Task: estimate the r²SCAN result for Mo3Os2C in P4132.
Answer: E_form 0.0 eV atom⁻¹

Task: estimate the r²SCAN result for Y2Ga3Ge in Pmm2.
Answer: unscreened plasma energy of the conduction electrons 4.12 eV, smallest eigenvalue of the unscreened plasma frequency tensor 3.66 eV, lowest plasmon excitation energy 14.55 eV, solar absorptance of an opaque sample 46 %, T_vis of a 10 nm film 18 % and width of the hyperbolic region 0.00 eV

Q: What does mBEEF give for Hf substituting for Sr in Sr2CoPdN in P4/mmm (1 in 12) (remark: doubtful: it includes the strain energy of another functional's geometry)?
A: The energy of substitution is -0.3 eV.

Q: What does r²SCAN give for Sc2VNi9 in P4/mmm?
A: The worst-axis ρ_0λ is 25.8 ×10⁻¹⁶ Ω m² and the degree of spin polarization of the current is -3 %.

Q: What does r2SCAN with HSE06 band edges give for Ba incorporated on the K sublattice in K3NaTh2O6 in C2/c (8f site at (0.23, 0.08, 0.5), most favorable growth conditions for the defect) (remark: further charges may be stable)?
A: The formation energy for E_F in the middle of the band gap is -0.41 eV.

Task: estimate the r²SCAN result for CaCuSn2 in P21/m.
Answer: N(E_F) 0.27 per eV per atom

Q: What does r2SCAN with HSE06 band edges give for Fe incorporated on the In sublattice in orthorhombic perovskite PrInO3 (growth conditions most conducive to defect formation)?
A: The formation energy for E_F in the middle of the band gap is 0.49 eV.

Task: estimate the r2SCAN+rVV10 result for amorphous Sb25Te75 (remark: a learned potential made the glass).
Answer: harmonic specific heat at 100 K 0.170 J/g·K, harmonic specific heat at 150 K 0.184 J/g·K, harmonic specific heat at 200 K 0.190 J/g·K, harmonic specific heat at 250 K 0.192 J/g·K, harmonic specific heat at room temperature 0.194 J/g·K and harmonic specific heat at 400 K 0.196 J/g·K

Q: What does HSE06+D3 give for Sn3WTe3Se2 in Pc?
A: The calculated E_gap is 0.7 eV.

Task: estimate the HISS result for the (010) surface of Cs2CaClI3 in Immm (12.1 Å thick).
Answer: calculated minimum direct band gap 5.199 eV

Task: estimate the r²SCAN result for Gd3Lu5O12 in P1.
Answer: hole effective density of states (Nv) at room temperature 1.6e+20 cm⁻³, energy separation to the next valence band of the same spin 0.00 eV and energy distance to the opposite-spin VBM 0.07 eV

Q: What does GGA-PBEsol give for Mg4GaPb in P4/mmm?
A: The average volume per atom is 24 Å³/atom.

Task: estimate the HSE result for Na6PbO5 in I4mm.
Answer: high-frequency relative permittivity 3.10, n 1.76, birefringence δ 0.031, R (below E_g) 0.076 and high-frequency polarizability α_∞ 16.1 Å³ per formula unit

Q: What does r²SCAN give for ZnScInS3 in Cmcm?
A: The formation energy relative to the convex hull is 94 meV atom⁻¹, the cohesive energy E_c is 4.06 eV atom⁻¹ and the crystal density is 3.99 g cm⁻³.

Task: estimate the GGA-PBEsol result for HfSiGe2O8 in Cmm2.
Answer: orientationally averaged effective hole mass (harmonic average) 1.605 mₑ, G_H 130.5 GPa, E_VRH 330.8 GPa, polycrystalline Poisson's ratio ν (Hill average) 0.268 and longitudinal wave velocity of the polycrystalline aggregate 7.788 km s⁻¹

Task: estimate the vdW-DF2 result for CrMoP2 in P-3m1 (superlattice, 1/1 stacking) (remark: doubtful: it includes the strain energy of another functional's geometry).
Answer: E_form -0.2 eV atom⁻¹